{"formula": "Zn2Ni4Si", "sg": "P4/mmm, No. 123", "case": "partner: GaN(10-10), face: (1 1 1)", "xc": "r2SCAN", "work of adhesion to GaN(10−10) by r2SCAN [J/m²]": 1.86, "wetting ratio with GaN(10−10) by r2SCAN": 0.48}